Simulation summary

1. monoclinic SnZnNa2O4 [P2/m, monoclinic]: r²SCAN+rVV10 cell volume 90.24 Å³, number of atoms in the cell 8, volume per atom 11.28 Å³
2. hexagonal PdIrRe6 [P-6m2, hexagonal]: r2SCAN cell volume (Z = 1) 116.3 Å³
3. orthorhombic SnZrSeS3 [Pmn21, orthorhombic]: r²SCAN+rVV10 cell volume (12 atoms) 289.9 Å³, volume per atom 24.16 Å³
4. fcc Ti: r2SCAN cell volume 69.43 Å³, number of atoms in the cell 4, volume per atom 17.36 Å³
5. orthorhombic Ni7Sc2Eu2Ge2 [Pbam, orthorhombic]: PBE+U cell volume (26 atoms) 424.3 Å³, volume per atom 16.32 Å³
6. orthorhombic Rh4TmGe2 [Pnma, orthorhombic]: r2SCAN cell volume 428.1 Å³, number of formula units Z 4
7. tetragonal BiYO2Br2 [P4mm, tetragonal]: r²SCAN+rVV10 cell volume (Z = 1) 122.1 Å³
8. InGdPtGe2 [I-4m2]: SevenNet-l3i5 (machine-learned potential) cell volume (10 atoms) 206.1 Å³
9. monoclinic Zn2HgMgTeSe3 [Cm, monoclinic]: SevenNet-0 (machine-learned potential) cell volume 442.5 Å³, number of atoms in the cell 16, volume per atom 27.66 Å³
10. orthorhombic FeO [Cmcm, orthorhombic]: PBEsol cell volume 86.14 Å³, number of atoms in the cell 8
11. rhombohedral InYN2 [R-3m, rhombohedral]: PBE cell volume (hexagonal axes) 165.8 Å³, number of formula units Z 3
12. cubic SrBaGe [F-43m, cubic]: LDA cell volume (Z = 4) 450.9 Å³
13. trigonal Ga3InSe2S2 [P3m1, trigonal]: LDA cell volume 186.2 Å³, number of formula units Z 1
14. K2H2Te [C2/c]: LDA cell volume 494.6 Å³, number of atoms in the cell 20
15. CsCl-type LaZn [Pm-3m]: BLYP cell volume 56.44 Å³, number of formula units Z 1, volume per atom 28.22 Å³
16. ErNiAl4 [Cmcm]: r2SCAN cell volume (Z = 4) 402.2 Å³, volume per atom 16.76 Å³
17. DyMgNi4 [F-43m]: r2SCAN cell volume (Z = 4) 332.2 Å³
18. rhombohedral Al3PdTi2 [R-3m, rhombohedral]: vdW-DF-cx cell volume (hexagonal axes) 280.9 Å³, number of formula units Z 3
19. CaPbLu2O5 [Cmcm]: PBEsol cell volume 510.8 Å³, number of formula units Z 4
20. tetragonal GaKTe2 [I4/mcm, tetragonal]: HISS cell volume (16 atoms) 519.2 Å³
21. BaPdZn2 [R-3m]: vdW-DF-cx cell volume (hexagonal axes) 277.8 Å³, number of atoms in the cell 12
22. orthorhombic Ga2PtMg [Cmcm, orthorhombic]: r2SCAN cell volume 272.5 Å³, number of formula units Z 4
23. orthorhombic Sn2AuPd5 [Immm, orthorhombic]: r2SCAN cell volume 263.5 Å³, number of atoms in the cell 16
24. orthorhombic Al7Ag5 [Amm2, orthorhombic]: SG4 cell volume 390.2 Å³, number of atoms in the cell 24
25. monoclinic BiNa3O4 [P2/c, monoclinic]: r2SCAN cell volume (16 atoms) 207.2 Å³
26. hexagonal ZrCl3 [P63/mcm, hexagonal]: PBE cell volume 274.9 Å³, number of atoms in the cell 8
27. trigonal Zn6Sr3Sb5As [P31m, trigonal]: PET-OMAD-S (machine-learned potential) cell volume (Z = 1) 383.3 Å³
28. A15 PbNb3: rev-vdW-DF2 cell volume (Z = 2) 157.1 Å³, volume per atom 19.64 Å³
29. cubic AlRuSr2O6 [Fm-3m, cubic]: HSE06 (remark: not the ground state) cell volume 452.6 Å³, number of atoms in the cell 40
30. Mn3Co2Ni7 [P2/m]: r2SCAN cell volume 136.1 Å³, number of atoms in the cell 12
31. trigonal Zn3HgS2Te2 [P3m1, trigonal]: PBEsol cell volume 401.3 Å³, number of atoms in the cell 16, volume per atom 25.08 Å³
32. monoclinic Cd2BaK2Te4 [C2/m, monoclinic]: MACE-MPA-0+D3(BJ) (machine-learned potential) cell volume 683.1 Å³, number of atoms in the cell 18